- Ta₂CaO₆ (space group #162), helium in an interstitial position: DFT (r2SCAN) net cell magnetic moment change ΔM for one added He atom 0.00 μ_B